Computed values

compound & symmetry & method & result \\
\hline
tetragonal V$_4$ZrHfH$_8$ & I-4, tetragonal & BLYP & volume of the conventional unit cell (28 atoms) 241.5 Å³; volume per atom 8.623 Å³ \\
rhombohedral W$_4$Ta$_3$ & R3m, rhombohedral & SevenNet-0 (machine-learned potential) & volume of the conventional unit cell (hexagonal axes) 355.2 Å³; number of atoms in the cell 21 \\